DFT-PBE predicts that Hf6FeSb2 (space group P-62m, hexagonal) has a cell volume V of 186.5 Å³, a number of formula units Z of 1 and a volume per atom of 20.72 Å³.

PW91 predicts that diamond-cubic Ge (space group Fd-3m, cubic) has a cell volume V of 191.4 Å³ and a number of atoms in the cell of 8.

DFT-r2SCAN gives CaP2O6 (space group C2/m, monoclinic) a cell volume V (18 atoms) of 240.4 Å³ and a volume per atom of 13.35 Å³.

PET-MAD-S 1.6 (machine-learned potential) predicts that AuCoSn2 (space group P3m1, trigonal) has a cell volume V of 233.7 Å³ and a number of formula units Z of 3.